First-principles data

MACE-MPA-0 (machine-learned potential) gives Ge1 Li2 Se3 (Cc) a conventional cell volume (24 atoms) of 589.3 Å³ and a volume per atom of 24.55 Å³. r²SCAN predicts that Cu3PaS4 (P-43m) has a cell volume V (Z = 1) of 187.4 Å³ and a volume per atom of 23.43 Å³.